Within the Boltzmann equation for a metal (r2SCAN, scaled by Ziman's formula, with PBEsol's spin-orbit correction), tetragonal HfZn2Al [P4/mmm, No. 123] (spin-orbit: if heavy) is found to have a Ziman resistivity ρe-ph at T = 77 K (r²SCAN plus SOC correction, if any) of 1.70 μΩ-cm.